First-principles data

Formula & Space group & Theory & Result \\
\hline
ZrAgAl2 & #123 & DFT (r2SCAN) & real part of the relative permittivity at 633 nm 4.5; imaginary relative permittivity (2nk) at 633 nm 14 \\
MgAg2GeS4 & #121 & evGW@r²SCAN & calculated bandgap 2.51 eV \\
hexagonal NbGe2(10-10)/tetragonal CdSnAs2(110) interface & - & r²SCAN+rVV10 & shortest interfacial contact distance 2.44 Å; potential step due to the interface dipole -0.861 eV \\
CsRaSiO3(OH) & #4 & r²SCAN+SOC & hole-band spin splitting 2 meV; linear spin-splitting coefficient for holes 0.05 eV Å; conduction-band spin splitting 0.00 meV \\